cubic NiAlSn intermetallic (space group F-43m) by DFT (r2SCAN) → per-atom electron population of the occupied Ni(3d) states 8.9, occupied Ni 3d band center relative to the Fermi level -2.29 eV, per-atom electron population of the occupied Al(3p) states 2.1, occupied Al 3p band center relative to the Fermi level -4.06 eV, per-atom electron population of the occupied Sn(5s) states 1.3, occupied Sn 5s band center relative to the Fermi level -7.97 eV
triclinic C19H15BINO2 (space group P-1) by r2SCAN+rVV10 → per-atom electron population of the occupied C(2p) states 2.8, occupied C 2p band center relative to the valence band maximum -4.81 eV, per-atom electron population of the occupied H(1s) states 0.7, occupied H 1s band center relative to the valence band maximum -6.03 eV, per-atom electron population of the occupied B(2p) states 1.3, occupied B 2p band center relative to the valence band maximum -5.07 eV
monoclinic Pd4Pt2Sn intermetallic (space group C2/m) by DFT (r2SCAN) → per-atom electron population of the occupied Sn(5p) states 2.5, occupied Sn 5p band center relative to the Fermi level -4.37 eV
LiScMgPt (space group F-43m) by DFT (r2SCAN) → per-atom electron population of the occupied Sc(3d) states 1.9, occupied Sc 3d band center relative to the Fermi level -1.98 eV, per-atom electron population of the occupied Pt(5d) states 9.2, occupied Pt 5d band center relative to the Fermi level -3.60 eV